DFT results

compound	symmetry	theory	formation energy [eV/atom]
trigonal MnO6PuSr	P-31c, No. 163	r²SCAN	-2.62